DFT results

1. B20 RuGe: PET-OMat-S (machine-learned potential) conventional cell volume 117.0 Å³, number of formula units Z 4
2. KLaHfO4 (P4/nmm): r²SCAN conventional cell volume 226.5 Å³, number of atoms in the cell 14
3. tetragonal AgGaTi2O6 (P4/mmm, tetragonal): MACE-MPA-0 (machine-learned potential) conventional cell volume 115.4 Å³, number of atoms in the cell 10, volume per atom 11.54 Å³
4. orthorhombic MgNiFeSnSe4 (Pmma, orthorhombic): r2SCAN+rVV10 conventional cell volume (32 atoms) 695.0 Å³
5. Al5P2As2Sb (C2): GFN1-xTB (tight binding) conventional cell volume 440.2 Å³, number of formula units Z 2
6. tetragonal Zr2HgH2 (I4/mmm, tetragonal): r2SCAN+rVV10 conventional cell volume 138.9 Å³, number of atoms in the cell 10
7. rhombohedral MoCl3 (R-3, rhombohedral): r2SCAN+rVV10 conventional cell volume (hexagonal axes, Z = 6) 553.7 Å³, volume per atom 23.07 Å³
8. orthorhombic CdZnF4 (Cmmm, orthorhombic): PBE+U conventional cell volume 162.4 Å³, number of formula units Z 2, volume per atom 13.53 Å³
9. rhombohedral K6Lu5VO12 (R3m, rhombohedral): r2SCAN+U conventional cell volume (hexagonal axes) 1092 Å³, number of atoms in the cell 72
10. trigonal Ag3Sn (P-3m1, trigonal): optB86b-vdW conventional cell volume (Z = 1) 77.51 Å³
11. rhombohedral TiNb2B4C (R-3m, rhombohedral): r²SCAN conventional cell volume (hexagonal axes) 226.8 Å³, number of atoms in the cell 24
12. tetragonal SnCd3Se3Te (P4mm, tetragonal): LDA conventional cell volume (8 atoms) 192.2 Å³
13. rhombohedral HfH2Te (R3m, rhombohedral): r²SCAN conventional cell volume (hexagonal axes, Z = 3) 166.0 Å³, volume per atom 13.83 Å³
14. orthorhombic BaPbO3 (Pnma, orthorhombic): r²SCAN conventional cell volume (20 atoms) 316.0 Å³
15. TiAu4 (I4/mmm): vdW-DF-cx (remark: doubtful: it relaxed to a cell whose proportions differ from the given one's by over 8%) conventional cell volume (10 atoms) 182.8 Å³
16. cubic La3In5O12 (Ia-3d, cubic): r2SCAN+rVV10 conventional cell volume (160 atoms) 2365 Å³, volume per atom 14.78 Å³